Computed values

* rhombohedral CrNpF₆ (R3̄): r2SCAN+U Nv at 300 K 2.5e+21 cm^-3, energy separation to the next valence band of the same spin 0.13 eV